DFT results

| crystal | space group | theory | result |
|---|---|---|---|
| Y6SbP3S2 | C2/m | DFT-r2SCAN | ε″ (interband, 3 eV) 7.7; ε″ (interband, 5 eV) 7.9 |
| Ba<sub>2</sub>Pd | No. 136 | DFT-PBEsol | V/N 42.2 Å³/atom |
| B<sub>2</sub>AsP | No. 122 | DFT-r2SCAN | phonon cut-off frequency ν<sub>max</sub> 793 cm^-1; highest zone-center longitudinal optical phonon frequency 793 cm^-1; average phonon wavenumber 495 cm^-1; Debye temperature θ<sub>D</sub> from the average phonon frequency 949 K; largest frequency gap in the phonon band structure 162 cm^-1; ZPE 92.0 meV/atom |
| zirconium monogermanide | No. 63 | DFT-HSE06 | density of states N(E) averaged over approximately E<sub>F</sub> ± 0.2 eV 0.278 states/eV per atom; average electron speed at the Fermi level 4.646 10⁵ m/s |